Computed values

CaGeTe₂ in P4/mmm | PET-OMAD-S (machine-learned potential) | cell volume V 114.4 Å³ | number of atoms in the cell 4
BaSr₂Sn₃O₆ in C2 | PET-OMat-S (machine-learned potential) | cell volume V 451.4 Å³ | number of formula units Z 2
MoTaN₂ in P6₃/mmc | LAK | cell volume V 85.38 Å³ | number of atoms in the cell 8
CdMnSi in P4/nmm | DFT (r2SCAN) (remark: not the ground state) | cell volume V (6 atoms) 102.6 Å³
BiSi₂O₄ in P1 | r2SCAN+rVV10 | cell volume V (70 atoms) 1212 Å³
Nb₂RuCu in P4/mmm | PET-OMat-S (machine-learned potential) | cell volume V 62.02 Å³ | number of formula units Z 1 | volume per atom 15.50 Å³
Mg₃P₂ (trimagnesium diphosphide) in P3̄m1 | PET-OMat-S (machine-learned potential) | cell volume V (Z = 1) 98.18 Å³
Y₂PtB₁₀ in Pbam | DFT (r2SCAN) | cell volume V (Z = 2) 268.3 Å³
Mo₃Ru₂Cu₃ in P4̄m2 | WC | cell volume V (8 atoms) 108.5 Å³
Mg₂Pb₃S₃Se₂ in Imm2 | DFT (r2SCAN) | cell volume V 488.3 Å³ | number of formula units Z 2
Zr2Ni12Si7 in P-3 | DFT (PBEsol) | cell volume V 254.2 Å³ | number of formula units Z 1
Fe2Co3 in R-3m | DFT (r2SCAN) | cell volume V (hexagonal axes) 169.7 Å³ | number of atoms in the cell 15
Pb₃SnSe₄ in I4̄2m | DFT (r2SCAN) | cell volume V (16 atoms) 512.7 Å³
Sm₂SiO₄Se in Pbcm | DFT (r2SCAN) | cell volume V (32 atoms) 474.9 Å³
PbNbO₃ in Pm3̄m | r2SCAN-L | cell volume V 67.25 Å³ | number of formula units Z 1
hexagonal germanium oxide | HSEsol | cell volume V 122.0 Å³ | number of formula units Z 3
D022 VNi₃ | DFT (r2SCAN) | cell volume V 86.84 Å³ | number of formula units Z 2
AuGaSTe in Aem2 | DFT (PBEsol) | cell volume V 808.5 Å³ | number of atoms in the cell 32
RuRhGa₂ in P4/mmm | DFT (PBE) | cell volume V 55.58 Å³ | number of atoms in the cell 4 | volume per atom 13.89 Å³
HfTeSe in P3m1 | PBE+D3(BJ) | cell volume V 79.41 Å³ | number of atoms in the cell 3 | volume per atom 26.47 Å³
Sn₂Se₃ (tin sesquiselenide) in C2/c | DFT (PBEsol) | cell volume V (20 atoms) 517.2 Å³ | volume per atom 25.86 Å³
ZrSi₃C₄ in P3m1 | PET-MAD-S 1.6 (machine-learned potential) | cell volume V (Z = 2) 188.7 Å³
Cs₂Na₂Mg₄As₃P in I4mm | DFT (PBEsol) | cell volume V 667.0 Å³ | number of formula units Z 2
MnCo₅Ga₆ in Immm | DFT (PBEsol) | cell volume V (Z = 2) 278.5 Å³ | volume per atom 11.60 Å³
UTi₂Ta₂N₅ in R3̄m | DFT (r2SCAN) | cell volume V (hexagonal axes, 30 atoms) 325.2 Å³
Ba₂ScSnO₆ in P4/mmm | DFT (r2SCAN) | cell volume V (10 atoms) 143.7 Å³
Sr₃HfSn₂S₉ in Cmmm | PET-OMat-S (machine-learned potential) | cell volume V (30 atoms) 759.9 Å³ | volume per atom 25.33 Å³
Ag₃₁SbO₁₆N₁₆S₈ in P1 | r2SCANh | cell volume V (72 atoms) 1086 Å³ | volume per atom 15.08 Å³
CsNaAgBr₃ in P2₁/m | r2SCAN+rVV10 | cell volume V (Z = 2) 392.2 Å³
Al₆Si₅ in R3̄c | revPBE0 | cell volume V (hexagonal axes, Z = 6) 1274 Å³
MnIrBr₆ in R3̄ | r2SCAN+rVV10 | cell volume V (hexagonal axes) 598.8 Å³ | number of formula units Z 3 | volume per atom 24.95 Å³
Rb2SBr4I2 in C2/m | MACE-MPA-0 (machine-learned potential) | cell volume V (18 atoms) 681.5 Å³